Calculated properties

r²SCAN+rVV10 run on C14H13N3O8 (space group P-1) finished: effective mass of holes at an angle of 27° to [110] = 3.0 m_e, effective mass of holes at an angle of 5° to [1−1−1] = 5.0 m_e, effective mass of holes at an angle of 27° to [1−11] = 14 m_e
r²SCAN+rVV10 run on orthorhombic AuGdSrTe3 (space group Cmcm) finished: hole eff. mass (a direction) = 0.19 m_e, hole effective mass along [001] = 0.89 m_e, mh* (∥ b) = 1.2 m_e
r²SCAN+rVV10 run on triclinic AuSO4 (space group P-1) finished: valence-band hole effective mass at an angle of 17° to the reciprocal axis a* = 1.2 m_e, effective mass of holes at 15° to the b-axis = 6.5 m_e, hole effective mass at 4° from the c* axis = 21 m_e
r²SCAN+rVV10 run on orthorhombic MgRb2Po2 (space group Ibam) finished: hole effective mass along [001] = 0.93 m_e, mh* (∥ b) = 1.9 m_e, hole eff. mass (a direction) = 8.7 m_e
DFT (r2SCAN) run on monoclinic Tm2PrNa3S6 (space group C2/m) finished: mh* (∥ b) = 0.97 m_e, hole eff. mass (a direction) = 0.98 m_e, hole effective mass mh* normal to the (001) plane = 1.9 m_e
r²SCAN+rVV10 run on monoclinic BiAcK2S4 (space group P2/m) finished: hole eff. mass (a direction) = 0.57 m_e, mh* (∥ b) = 4.7 m_e, hole effective mass mh* normal to the (001) plane = 35 m_e
r²SCAN+rVV10 run on Na3Cr2SbTe6 (space group C2/m) finished: effective mass of holes at an angle of 15° to [10−1] = 0.55 m_e, mh* (∥ b) = 1.2 m_e, effective mass of holes at an angle of 10° to [101] = 3.6 m_e
DFT (r2SCAN) run on tetragonal Au2BaO4 (space group I4_1/a) finished: hole effective mass in the ab plane = 4.9 m_e, hole effective mass along [001] = 4.5 m_e